Calculated properties

## cubic KF(100)/rhombohedral GeTe(11-20) heterointerface
r2SCAN+rVV10 with HSE06 band edges results
valence offset (film less substrate): -3.31 eV
conduction offset (film less substrate): 4.38 eV

## RbEuSiS4 in P212121, at 600 K
r2SCAN+rVV10 results
frequency below which heat is carried (50%): 29 cm-1
frequency below which heat is carried (90%): 62 cm-1

## La2Pd4Ga3Bi in P-4m2
DFT (r2SCAN) results
quadrupole coupling size (Bi): 390 MHz
highest NQR line (Bi): 65.0 MHz

## HoMo6Se8 in R-3, (10-11) surface, ending in half a plane of Ho over Se
DFT (r2SCAN) results
tensile surface stress averaged over directions: -1.6 N/m

## Au6PdCa in P4/mmm
DFT (r2SCAN) results
shear modulus: 13.7 GPa
Young's modulus: 39.7 GPa
Poisson ratio: 0.44
density: 15.2 g/cm³
hydrostatic bulk modulus: 119 GPa
universal anisotropy index: 1.9

## SrCa2Zn6 in P6/mmm
DFT (r2SCAN) results
mean Bader charge (Sr): 1.32 e
mean Bader charge (Ca): 1.39 e
mean Bader charge (Zn): -0.68 e

## ZnPtMnCr in F-43m
r2SCAN + SOC results
orbital moments (spins along a, Cr): -0.008 μB
orbital moments (spins along a, Mn): 0.017 μB
orbital moments (spins along a, Pt): 0.026 μB

## PbGa2Br6 in R3, Sn-for-Ga substitution (site 1 of 2), 1 in every 8 substituted
DFT (LDA) results
calculated widest gap near the Fermi level: 1.623 eV
calculated gap between filled and empty levels: 0.245 eV

## SnK2P2 in Ibam
r2SCAN+rVV10 results
mean Bader basin volume (K): 23.8 Å³
mean Bader basin volume (Sn): 21.1 Å³
mean Bader basin volume (P): 42.8 Å³

## NbFr3TeS3 in R3m
r2SCAN+rVV10 results
field gradient Vzz (Te): 12.3 ×10²¹ V/m²
field gradient's asymmetry (Te): 0.00
field gradient Vzz (S): 2.03 ×10²¹ V/m²
field gradient's asymmetry (S): 0.07
quadrupole coupling size (S): 3.41 MHz
highest NQR line (S): 1.71 MHz

## NpInNa2Cl8 in P-1
r2SCAN+rVV10 results
site moments (Np): 3.66 μB

## BiCrUO6 in P-31c
r2SCAN+U results
electron mass (in the ab plane): 27 m_e